Q: What does r2SCAN with HSE06 band edges give for Ga vacancy in GaAlP2 (I-42d) (in the growth that favours it most) (remark: further charges may be stable)?
A: The formation energy at the VBM for charge state +3 is 1.50 eV, the formation energy at the VBM for charge state +2 is 2.13 eV, the formation energy at the VBM for charge state +1 is 2.62 eV, the formation energy at the VBM for charge state 0 is 4.14 eV, the formation energy at the VBM for charge state -1 is 4.68 eV and the formation energy at the VBM for charge state -2 is 5.84 eV.